First-principles data

Crystal; Symmetry; Case; Method; Result
AgAlSnS4; C2; on the lattice of AgAlGeS4; r2SCAN meta-GGA; CBM effective mass 0.35 mₑ
BaPtIrO₆; P312, #149; -; r2SCAN meta-GGA; "shear modulus 35.1 GPa; modulus of elasticity 94.2 GPa; Poisson's coefficient ν 0.34; density ρ 7.47 g/cm³; bulk modulus (K) 94.5 GPa; universal anisotropy 0.80"
BeCdGe2P4; I-4; -; HSE06 hybrid DFT; calculated energy gap 1.75 eV
C₆H₁₂N₂NiO₆; P2₁, #4; (100) surface, terminated by H (out of CH₂) over half a layer of H, OH (out of COH), C (out of COH), half a layer of H, CH (out of CH₂), C, H and N, from the bulk band edges; r2SCAN+U+rVV10; surface ionisation energy 5.45 eV
CuSi₂N₃; Cmc2₁, #36; -; HSE06 hybrid DFT; calculated smallest valence-to-conduction band separation at the same k-point 3.76 eV
LaPt₂Ga₂; P4/nmm, #129; -; r2SCAN meta-GGA; atomic volume 19.5 Å³ per atom
Ca₂MnO₃; Immm, #71; -; DFT-LDA; highest spin moment of any atom 4.280 Bohr magnetons
C₇H₉N₃O₄; P-1, #2; -; r2SCAN+rVV10 shifted to the HSE06 gap; "calculated offset of the absorption onset above the band gap 0.17 eV; direct absorption onset at α = 10 μm⁻¹ 3.02 eV; α_dir(589 nm) 0.00 per μm; ideal solar conversion efficiency of a 0.5 micron thick PV cell without phonon-assisted absorption 4.1 %"
W₂NbAl; P4₂/mmc, #131; -; PET-OMAD-S (machine-learned potential); atomic volume 15.7 Å³ per atom
Sr₂Ni₃GaGe₄; P-4m2, #115; -; r2SCAN meta-GGA; "lightness (L*) 75; a* 3; yellowness (b*) 13; CIELAB chroma 14"
YCo₀.₇₅Si₀.₂₅; Cmcm, #63; random solid solution; r2SCAN meta-GGA; "mixing enthalpy ΔH_mix 24.8 meV atom⁻¹; regular solution parameter Ω 0.264 eV per shared site; density ρ 5.47 g/cm³; relative excess volume V^E/V_Vegard 0.8 %"
RhClF8; P-1; -; r2SCAN+rVV10; "density of states effective mass for electrons 23 mₑ; effective DOS Nc (T = 300 K) 2.8e+21 per cm³; CB1–CB2 separation within the CBM spin channel 0.02 eV; valence band DOS mass 19 mₑ; 300 K effective density of valence-band states NV 2.1e+21 per cm³; E(VB) − E(VB−1) in the spin channel of the valence-band maximum 0.00 eV"